Computed values

## RaIr2O6 (No. 162)
r²SCAN results
conduction-band density-of-states effective mass: 1.7 m_e
effective density of states for electrons at room temperature: 5.7e+19 cm^-3
energy separation to the next conduction band of the same spin: 0.00 eV
hole effective mass mh*: 4.9 m_e
density-of-states mass md* for holes: 7.9 m_e
effective density of states at the valence band edge at room temperature: 5.6e+20 cm^-3

## La3Y5Se8 (R-3m)
r2SCAN+rVV10 results
wavelength of the dip in reflectivity: 400 nm
reflectance at the dip: 6 %

## In2Ta3Se6 (P-6m2)
r2SCAN+rVV10 results
ε2^inter(0.5 eV): 33
ε2^inter(0.75 eV): 24
ε2^inter(1 eV): 14
ε2^inter(1.25 eV): 10
ε2^inter(1.5 eV): 4.5
ε2^inter(2 eV): 8.2

## Ba8Fe8O21 (No. 1)
r2SCAN+U results
net magnetization: 0.00 μ_B/atom

## HfH2Se2 (110) surface (No. 12), t_film = 13.2 Å
r2SCAN+SOC results
remark: doubtful: it includes the strain energy of another functional's geometry
E_surf: 0.36 J/m²

## BaAu2NbS4 (No. 2)
r²SCAN results
net magnetization: 0.00 μ_B/atom

## Sr8Mn2FeN8 (No. 12)
r²SCAN results
Sr 4d partial density of states at the Fermi level per eV per Sr atom: 0.049
Mn 3d partial density of states at the Fermi level per eV per Mn atom: 0.88
Fe 3d partial density of states at the Fermi level per eV per Fe atom: 0.051
N 2p partial density of states at the Fermi level per eV per N atom: 0.21

## CaPt8P2 (No. 12)
r²SCAN results
density of electronic states at εF: 0.43 per eV per atom